LDA run on NbTi3Si4 (space group Pm, #6) finished: unit cell volume (Z = 1) = 114.8 Å³
PBEsol run on Lu2O2Se (lutetium oxyselenide) (space group P63/mmc, #194) finished: cell volume V = 158.9 Å³, number of formula units Z = 2, volume per atom = 15.89 Å³
PET-MAD-S 1.6+D3(BJ) (machine-learned potential) run on LuScInN3 (space group Imm2, #44) finished: unit cell volume (Z = 2) = 146.9 Å³
r²SCAN run on YGa2N3 (space group P-3m1) finished: cell volume V = 66.67 Å³, number of atoms in the cell = 6, volume per atom = 11.11 Å³
r2SCAN+U+rVV10 run on PbFeBr5 (space group C2/c, #15) finished: cell volume (Z = 4) = 1034 Å³
r2SCAN+U run on Mn2Cl5 (space group P21, #4) finished: cell volume V = 330.8 Å³, number of atoms in the cell = 14
PBEsol run on Zr2Al3 (space group Fdd2) finished: unit-cell volume = 732.6 Å³, number of atoms in the cell = 40
r2SCAN+rVV10 run on ordered Cs0.5Li0.5BeI3 (space group P1, #1) finished: volume of the conventional unit cell (10 atoms) = 353.4 Å³, volume per atom = 35.34 Å³
MACE-MPA-0 (machine-learned potential) run on Sc2InGaO6 (space group R3, #146) finished: unit cell volume (hexagonal axes) = 353.2 Å³, number of formula units Z = 3
r²SCAN run on Er20Ru5RhPt54 (space group I4) finished: cell volume = 2678 Å³, number of formula units Z = 2
r²SCAN run on Ti2MnFeIr2Ga2 (space group P-4m2, #115) finished: conventional cell volume = 112.3 Å³, number of atoms in the cell = 8
PBEsol run on Zr2Ta2NbFe (space group C2/m) finished: cell volume = 217.2 Å³, number of formula units Z = 2
HSE06 run on Ti6ZnSn (space group Pm-3, #200) finished: unit cell volume (Z = 1) = 135.5 Å³
PET-OMAD-S (machine-learned potential) run on CsSrBr3 (space group P4/mbm) finished: volume of the unit cell = 394.9 Å³, number of formula units Z = 2
r²SCAN run on Li2BaSiO4 (lithium barium orthosilicate) (space group I-42m, #121) finished: unit cell volume (Z = 2) = 197.1 Å³
r2SCAN+rVV10 run on Ba2TeCl2 (space group P-3m1, #164) finished: volume of the conventional unit cell = 183.1 Å³, number of formula units Z = 1
r2SCAN+rVV10 run on ScSnSbS5 (space group P63mc) finished: unit cell volume = 380.2 Å³, number of atoms in the cell = 16
HSE06 run on RbBr2 (space group I4/mmm, #139) finished: cell volume V (12 atoms) = 529.6 Å³
r²SCAN run on MgPbAl4O8 (space group F-43m, #216) finished: unit-cell volume = 598.3 Å³, number of formula units Z = 4, volume per atom = 10.68 Å³
r2SCAN+U run on orthorhombic perovskite CaCrO3 finished: cell volume V = 209.8 Å³, number of atoms in the cell = 20
LDA run on L12 YPd3 (space group Pm-3m) finished: volume of the conventional unit cell = 64.76 Å³, number of formula units Z = 1
PBEsol run on Pb3Zn2STe4 (space group R3m, #160) finished: unit-cell volume (hexagonal axes) = 830.1 Å³, number of atoms in the cell = 30
optB86b-vdW run on 2H-WSe2 (space group P63/mmc) finished: unit cell volume = 123.8 Å³, number of atoms in the cell = 6
r2SCAN+SOC run on CrB-type YGe (space group Cmcm, #63) finished: cell volume = 181.8 Å³, number of formula units Z = 4
SevenNet-0 (machine-learned potential) run on PbHfO3 (lead hafnate) (space group Amm2, #38) finished: cell volume V = 145.8 Å³, number of atoms in the cell = 10, volume per atom = 14.58 Å³
r²SCAN run on CuBeAl (space group Imma) finished: unit cell volume (12 atoms) = 136.1 Å³
r²SCAN run on Ba3SrNb2O9 (space group P63/m, #176) finished: volume of the unit cell (30 atoms) = 495.6 Å³
r²SCAN run on MnAl2Si (space group P42nm, #102) finished: volume of the unit cell (Z = 4) = 236.3 Å³
LDA run on SrO2 (strontium peroxide) (space group I4/mmm, #139) finished: unit-cell volume = 78.06 Å³, number of formula units Z = 2
HSE06+D3(BJ) run on InGa5Se6 (space group Cm, #8) finished: unit cell volume = 582.1 Å³, number of atoms in the cell = 24, volume per atom = 24.26 Å³
r²SCAN run on zinc blende cupric oxide finished: cell volume (8 atoms) = 89.28 Å³
r²SCAN run on Li2Y6N7 (space group R-3m, #166) finished: unit cell volume (hexagonal axes) = 613.4 Å³, number of formula units Z = 3